Simulation summary

TmCoGa₅ (112) (P4/mmm, no. 123), NSP calculation by r2SCAN -> workfunction 4.40 eV
Ca₂PdCuAl₄ (010) (Amm2, no. 38), film 6.2 angstroms in thickness by r2SCAN+SOC -> workfunction 3.65 eV